Calculated properties

Crystal & Symmetry & Functional & Result \\
\hline
ZnIn2Se4 & Fd-3m & r2SCAN+rVV10 & volume of the conventional unit cell (Z = 8) 1373 Å³ \\
C1 Hf1 N2 Zr2 & I4/mmm & DFT (PBEsol) & cell volume V 143.4 Å³; number of atoms in the cell 12; volume per atom 11.95 Å³ \\
Bi3AsSe3Te3 & R3m & r2SCAN+rVV10 & cell volume V (hexagonal axes, Z = 3) 905.4 Å³ \\
MgHf4Zn intermetallic & P4/mmm & r2SCAN meta-GGA & unit cell volume 126.0 Å³; number of formula units Z 1 \\
As1 Ga2 In2 P3 & Amm2 & PET-OMat-S (machine-learned potential) & cell volume V (16 atoms) 388.8 Å³ \\
RuRhGaGe & F-43m & MS2 & unit cell volume 217.0 Å³; number of formula units Z 4 \\
MgTa3Fe8 & R3m & EAM (force field) & cell volume (hexagonal axes, Z = 3) 483.8 Å³; volume per atom 13.44 Å³ \\
strontium zinc oxide & R-3m & DFT (PBEsol) & unit cell volume (hexagonal axes) 153.8 Å³; number of atoms in the cell 12; volume per atom 12.82 Å³ \\